First-principles data

We ran PBE+D3(BJ) on hexagonal NbMoS4 in P-6m2 and found that its volume of the conventional unit cell is 107.5 Å³ and its number of formula units Z is 1.
We ran DFT (LDA) on cubic Ba2ZrTiO6 in Fm-3m and found that its volume of the conventional unit cell is 527.4 Å³ and its number of formula units Z is 4.
We ran AM05 on tetragonal Zr2TiAu in P4/mmm and found that its volume of the conventional unit cell is 77.37 Å³ and its number of atoms in the cell is 4.
We ran PBE0 on cubic Laves phase NbCo2 and found that its volume of the conventional unit cell is 329.5 Å³ and its number of formula units Z is 8.
When orthorhombic trilead tetraoxide in Pbam is calculated with DFT-r2SCAN, the volume of the conventional unit cell (Z = 2) is 238.6 Å³.
When trigonal HfZr2Ru9C3 in P-3m1 is calculated with SevenNet-l3i5 (machine-learned potential), the volume of the conventional unit cell (15 atoms) is 206.4 Å³.
When trigonal K4Mo3Re6O27 in P3m1 is calculated with DFT-r2SCAN, the volume of the conventional unit cell is 502.0 Å³ and the number of formula units Z is 1.
When tetragonal SrMgPd6 in P4/mmm is calculated with SOGGA, the volume of the conventional unit cell (8 atoms) is 130.0 Å³ and the volume per atom is 16.25 Å³.
We ran MACE-MPA-0 (machine-learned potential) on hexagonal ZnMoN2 in P6_3/mmc and found that its volume of the conventional unit cell (8 atoms) is 81.91 Å³.
When hexagonal YAgGe in P-62m is calculated with DFT-r2SCAN, the volume of the conventional unit cell (Z = 3) is 185.8 Å³.
We ran DFT (LDA) on tetragonal Ni4BPb in P4/mmm and found that its volume of the conventional unit cell is 73.95 Å³ and its number of atoms in the cell is 6.
When tetragonal HfPd2Au in I4/mmm is calculated with DFT-PBEsol, the volume of the conventional unit cell (8 atoms) is 129.2 Å³ and the volume per atom is 16.15 Å³.
We ran DFT-PBEsol on tetragonal SrCaNb2O6 in P4/mmm and found that its volume of the conventional unit cell is 127.9 Å³, its number of formula units Z is 1 and its volume per atom is 12.79 Å³.
We ran r2SCAN+U on NaLiWF6 in C2/c and found that its volume of the conventional unit cell is 462.2 Å³, its number of atoms in the cell is 36 and its volume per atom is 12.84 Å³.
We ran DFT-r2SCAN on tetragonal LaMn4Al8 in I4/mmm and found that its volume of the conventional unit cell is 420.9 Å³ and its number of formula units Z is 2.
We ran DFT-r2SCAN on tetragonal Ca2LaZn in P4mm and found that its volume of the conventional unit cell (Z = 1) is 135.2 Å³.
We ran r2SCAN+rVV10 on trigonal MgSn2Sb2 in P-3m1 and found that its volume of the conventional unit cell (Z = 1) is 143.1 Å³.
We ran DFT-r2SCAN on tetragonal tin difluoride in P42_12 and found that its volume of the conventional unit cell is 125.1 Å³ and its number of atoms in the cell is 6.
We ran DFT-r2SCAN on MgAl2S4 in I-4 and found that its volume of the conventional unit cell is 310.1 Å³ and its number of formula units Z is 2.
When rhombohedral Cs3BS3 in R-3c is calculated with DFT-r2SCAN, the volume of the conventional unit cell (hexagonal axes, 84 atoms) is 3145 Å³.
We ran DFT-PBE on trigonal HfNi3Ga2 in P-3m1 and found that its volume of the conventional unit cell is 81.78 Å³, its number of atoms in the cell is 6 and its volume per atom is 13.63 Å³.
When tetragonal LiNaAl2Se4 in I-42m is calculated with DFT-PBEsol, the volume of the conventional unit cell is 393.9 Å³ and the number of formula units Z is 2.
We ran PBE+D3(BJ) on trigonal GeSi5C6 in P31m and found that its volume of the conventional unit cell is 126.6 Å³, its number of formula units Z is 1 and its volume per atom is 10.55 Å³.
We ran DFT-PBEsol on cubic cesium chlorostannate in Fm-3m and found that its volume of the conventional unit cell (36 atoms) is 1118 Å³.
When monoclinic K4CuAgSbBi in Cm is calculated with PBEsol+U, the volume of the conventional unit cell (16 atoms) is 530.8 Å³ and the volume per atom is 33.18 Å³.
When monoclinic Mg4In4Ga in Cm is calculated with PET-OMAD-S (machine-learned potential), the volume of the conventional unit cell (Z = 2) is 400.8 Å³.
When MgTaN2 in R-3m is calculated with HISS, the volume of the conventional unit cell (hexagonal axes) is 122.7 Å³, the number of formula units Z is 3 and the volume per atom is 10.22 Å³.
When TaAsO4 in Pna21 is calculated with DFT-r2SCAN, the volume of the conventional unit cell (24 atoms) is 318.5 Å³.
When monoclinic RbLiSrCl4 in P2_1/m is calculated with r2SCAN+rVV10, the volume of the conventional unit cell is 379.5 Å³, the number of atoms in the cell is 14 and the volume per atom is 27.11 Å³.
When HfSi2N4 in R3m is calculated with DFT-PBEsol, the volume of the conventional unit cell (hexagonal axes, Z = 6) is 427.1 Å³.
When D019 WCo3 in P63/mmc is calculated with HSEsol (remark: doubtful), the volume of the conventional unit cell (8 atoms) is 89.58 Å³ and the volume per atom is 11.20 Å³.
We ran DFT-r2SCAN on tetragonal Nd2AlO3N in I4mm and found that its volume of the conventional unit cell is 172.5 Å³ and its number of formula units Z is 2.